DFT results

At the PET-MAD-S 1.6 (machine-learned potential) level, MgHg2STe2 (P3m1) shows an incompressibility of 44 GPa.
At the r2SCAN+rVV10 level, Gd₃NCl₆ (P1̄) shows an incompressibility of 41 GPa.
At the r2SCAN+D4 level, Ag₁₃Cd₃ (Amm2) shows an incompressibility of 103 GPa.
At the r²SCAN level, GaNb₃O₉ (C2/c) shows an incompressibility of 21 GPa.